Compound  Symmetry  Case  Theory  Result
Ni₂NdGe₂  I4/mmm  -  r²SCAN  magnitude of e²qQ/h at the Ge site 42.7 MHz; highest Ge NQR frequency 7.12 MHz
C11H7N5  Cc  -  r²SCAN+rVV10  C11 32.1 GPa; C12 16.3 GPa; C13 4.3 GPa; C22 29.9 GPa; C23 3.4 GPa; C33 21.0 GPa
ordered GaTe₀.₂₅Se₀.₇₅  Pmn2₁  bismuth at the tellurium position (Bi_Te), 1/4 substitution  MACE-MPA-0+D3(BJ) (machine-learned potential)  energy of substitution 1.19 eV
Al₂GaCo₅B₂  P4/mbm  neutral vacancy on the gallium sublattice (V_Ga), Ga-rich conditions  r²SCAN  formation energy 2.05 eV